Simulation summary

| crystal | symmetry | method | result |
|---|---|---|---|
| potassium tetrachromate | Pc, No. 7 | r2SCAN meta-GGA | elastic constant (C46) -1.4 GPa |
| AlZn2Ca6 | Immm, No. 71 | r2SCAN meta-GGA | elastic constant (C11) 46.0 GPa; elastic constant (C12) 17.2 GPa; elastic constant (C13) 18.8 GPa; elastic constant (C22) 48.3 GPa; elastic constant (C23) 20.2 GPa; elastic constant (C33) 45.7 GPa |